Calculated properties

β-tin by LAK → DOS within ~0.4 eV of EF 0.425 states/eV per atom
trigonal Pt3TeSe5 (space group No. 156) by rev-vdW-DF2 → DOS within ~0.4 eV of EF 0.287 states/eV per atom
FeCoPdNi (space group Pmmm) by PBEsol → DOS within ~0.4 eV of EF 0.822 states/eV per atom, spin polarization ratio near the Fermi energy -53.20 %, maximum atom-resolved spin moment 2.851 Bohr magnetons
trigonal ordered W0.5Mo0.5N (space group No. 156), v_Mo^{0} (site 1 of 2), -2% biaxial strain in the (0001) plane, 32-atom supercell by PW91 → DOS within ~0.4 eV of EF 0.340 states/eV per atom